DFT results

According to r²SCAN+rVV10, silver astatide (No. 225) has a ΔEf of -0.12 eV/atom.
At the r2SCAN level, GdPd3As2 (No. 12) shows a ΔEf of -0.84 eV/atom.
According to r²SCAN+rVV10, K2OsBr4F2 (No. 139) has a ΔEf of -1.54 eV/atom.
Experimentally, CsIO3 (phase not stated) has a formation enthalpy of -526.3 kJ/mol (298 K). At the r²SCAN+rVV10 level, CsIO3 (Pmn21) shows a ΔEf of -1.09 eV/atom.
Measurements on AlPO4 (phase not stated) find a formation enthalpy of -1733.8 kJ/mol (single crystal, 298 K). According to r2SCAN, aluminum phosphate (No. 111) has a ΔEf of -2.66 eV/atom.
According to r2SCAN, Na3Nb5O10 (Amm2) has a ΔEf of -2.55 eV/atom.
At the HSE06 level, NaBCNH3 (No. 164) shows a ΔEf of -0.25 eV/atom.
At the r2SCAN level, CsNb3Te6 (P-1) shows a ΔEf of -0.70 eV/atom.
At the LDA level, ordered In0.75Ga0.25Sb (No. 215) shows a ΔEf of -0.11 eV/atom.
According to HSE06, lithium calcium germanate (No. 121) has a ΔEf of -2.32 eV/atom.
According to r2SCAN, AgMgAlF6 (No. 26) has a ΔEf of -3.24 eV/atom.
According to r²SCAN+rVV10, Na2LiSbSe3 (P213) has a ΔEf of -0.97 eV/atom.
At the r2SCAN level, Ta3MoC4 (No. 156) shows a ΔEf of -0.47 eV/atom.
According to r²SCAN+rVV10, Cs2AuSbCl6 (No. 225) has a ΔEf of -1.44 eV/atom.
At the r2SCAN level, glaserite-type K3ScV2O8 shows a ΔEf of -2.80 eV/atom.
When PtS2 (P-3m1) is measured, the formation enthalpy is -108.8 kJ/mol. According to r2SCAN, 1T-PtS2 (P-3m1) has a ΔEf of -0.45 eV/atom.